When AuNaRb2H6 (I4/mmm) is calculated with GGA-PBEsol, the unit cell volume (Z = 2) is 333.6 Å³.

We ran GGA-PBEsol on Cd2Zn2SSe2Te (P1) and found that its unit cell volume is 204.2 Å³ and its number of atoms in the cell is 8.

We ran r²SCAN on Nb2Ge (Pnma) and found that its unit cell volume is 205.4 Å³, its number of atoms in the cell is 12 and its volume per atom is 17.12 Å³.

We ran r²SCAN on NiLa2 (Pnma) and found that its unit cell volume (Z = 4) is 324.0 Å³.